We ran PBEsol on Be$_2$Se$_4$Sn$_3$Te in R3m, #160 and found that its volume of the unit cell (hexagonal axes) is 811.6 Å³ and its number of atoms in the cell is 30.

We ran r²SCAN on Ba$_2$La$_2$MgO$_{12}$Ti$_3$ in R$\bar{3}$m, #166 and found that its cell volume V (hexagonal axes) is 746.4 Å³ and its number of formula units Z is 3.

We ran r²SCAN on Ca$_3$O$_{12}$Sc$_2$Ti$_3$ in P1, #1 and found that its volume of the conventional unit cell is 224.4 Å³ and its number of formula units Z is 1.

When B$_4$LaW in Cmmm, #65 is calculated with PET-MAD-S 1.6 (machine-learned potential), the volume of the conventional unit cell (24 atoms) is 274.1 Å³ and the volume per atom is 11.42 Å³.

We ran MACE-MPA-0 (machine-learned potential) on PrScSi in I4/mmm, #139 and found that its unit cell volume is 297.1 Å³ and its number of formula units Z is 4.

When Mg$_2$SSe$_3$Zn$_2$ in P3m1, #156 is calculated with r2SCAN+D3(BJ)-ATM, the cell volume is 186.7 Å³ and the number of formula units Z is 1.

When Ni2InSb in Pmn21 is calculated with PBE, the cell volume V (8 atoms) is 137.2 Å³ and the volume per atom is 17.16 Å³.

When AlInMgTe$_4$ in I$\bar{4}$, #82 is calculated with PET-MAD-S 1.6 (machine-learned potential), the volume of the conventional unit cell (Z = 2) is 485.5 Å³.

When NaPd$_4$Si$_4$ in I4/m, #87 is calculated with r²SCAN, the volume of the conventional unit cell is 326.5 Å³, the number of atoms in the cell is 18 and the volume per atom is 18.14 Å³.

When PbB2SnO6 in R-3 is calculated with r²SCAN, the cell volume (hexagonal axes) is 363.7 Å³, the number of atoms in the cell is 30 and the volume per atom is 12.12 Å³.

We ran PET-MAD (a learned potential that was trained on r2SCAN), at its own relaxed structure and not DFT's on cerussite (CO$_3$Pb) and found that its unit-cell volume (Z = 4) is 271.4 Å³.

We ran PBE+D3(BJ) on BiSc$_3$SeTe$_5$ in Cm, #8 and found that its unit cell volume is 567.7 Å³ and its number of formula units Z is 2.